Ga3 Sr2 (Cmcm, no. 63) was studied in SG4, where its unit cell volume (20 atoms) equals 543.7 Å³.
B1 Cl1 F6 Pb2 (Cm, no. 8) was studied in HSE06+D3, where its volume of the unit cell equals 329.6 Å³ and its number of atoms in the cell equals 20.
Within PET-MAD-S 1.6 (machine-learned potential), Be2 Hg1 S1 Se2 (Cmc21, no. 36) is found to have a unit-cell volume (Z = 4) of 467.2 Å³.
Within PET-OMAD-S+D3(BJ) (machine-learned potential), Au1 P1 S2 (Cm, no. 8) is found to have a unit cell volume of 155.9 Å³, a number of atoms in the cell of 8 and a volume per atom of 19.49 Å³.